Formula & Symmetry & Theory & Remark & Result \\
\hline
CoAl$_{2}$Si & No. 63 & DFT (r2SCAN) & - & cell volume V 227.0 Å³; number of formula units Z 4 \\
Sr(HF$_{2}$)$_{2}$ & No. 70 & DFT (r2SCAN) & - & conventional cell volume 689.4 Å³; number of atoms in the cell 56 \\
Li$_{7}$CN$_{2}$ & No. 123 & DFT (r2SCAN) & - & unit cell volume (10 atoms) 144.0 Å³ \\
CdIn$_{2}$GeN$_{4}$ & No. 121 & DFT (r2SCAN) & - & unit-cell volume (16 atoms) 229.0 Å³ \\
MgCu2-type SrAl$_{2}$ & No. 227 & DFT (r2SCAN) & - & cell volume (24 atoms) 563.8 Å³; volume per atom 23.49 Å³ \\
LiInCl$_{4}$ & No. 166 & PET-OMAD-S (machine-learned potential) & - & unit-cell volume (hexagonal axes) 401.2 Å³; number of formula units Z 3 \\
NbPt$_{2}$ & No. 71 & N12 & - & cell volume (Z = 2) 93.81 Å³ \\
NaPt$_{3}$Al & No. 191 & PET-MAD-S 1.6 (machine-learned potential) & - & unit cell volume (Z = 2) 171.2 Å³ \\
SiS2 & I4/mcm & DFT (r2SCAN) & - & unit cell volume (12 atoms) 218.6 Å³ \\
FeGaGe & No. 70 & DFT (r2SCAN) & - & unit cell volume 699.8 Å³; number of atoms in the cell 48 \\
Fr$_{3}$YLu$_{2}$S$_{6}$ & No. 12 & r2SCAN+SOC & - & unit cell volume (24 atoms) 696.0 Å³ \\
Cd$_{5}$ZnTeS$_{3}$Se$_{2}$ & No. 8 & DFT (r2SCAN) & - & unit cell volume 645.5 Å³; number of atoms in the cell 24 \\
Zr$_{4}$C$_{3}$N & No. 166 & DFT (r2SCAN) & - & volume of the unit cell (hexagonal axes) 307.9 Å³; number of atoms in the cell 24 \\
MgZn$_{2}$O$_{3}$ & No. 21 & DFT (PBE) & - & volume of the conventional unit cell 295.4 Å³; number of formula units Z 4 \\
Ba$_{2}$UCuO$_{6}$ & No. 87 & MACE-MPA-0 (machine-learned potential) & - & unit cell volume (20 atoms) 309.7 Å³ \\
ZrO$_{2}$ (zirconium dioxide) & No. 12 & DFT (LDA) & - & unit cell volume (Z = 8) 344.4 Å³; volume per atom 14.35 Å³ \\
beta-cobalt & - & DFT (PBE) & - & unit cell volume 43.57 Å³; number of atoms in the cell 4 \\
Sr$_{2}$IrO$_{4}$ (distrontium iridium tetroxide) & No. 10 & SevenNet-0 (machine-learned potential) & - & unit cell volume (7 atoms) 120.4 Å³; volume per atom 17.20 Å³ \\
VSe (vanadium monoselenide) & No. 194 & DFT (r2SCAN) & - & cell volume V (Z = 2) 73.68 Å³ \\
Hf2SnC MAX phase & P63/mmc & MACE-MPA-0 (machine-learned potential) & - & unit cell volume 139.5 Å³; number of formula units Z 2 \\
SrNi$_{3}$O$_{4}$ & No. 123 & DFT (PBEsol) & doubtful & conventional cell volume (Z = 1) 102.2 Å³ \\
Sr$_{4}$RhAg & No. 15 & DFT (r2SCAN) & - & unit-cell volume 850.3 Å³; number of formula units Z 4 \\
Ti$_{3}$MoSi$_{2}$C$_{6}$ & No. 5 & SevenNet-0 (machine-learned potential) & - & cell volume V 290.9 Å³; number of formula units Z 2 \\
C16 copper dialuminide & - & OFR2 & - & cell volume (12 atoms) 172.1 Å³; volume per atom 14.34 Å³ \\